L10 CoPt [No. 123], manganese dissolved at low concentration | r²SCAN (remark: it replaces Co; with a chemical potential of -0.1 eV for the replaced atom) | solution energy relative to the elemental solute: -1.16 eV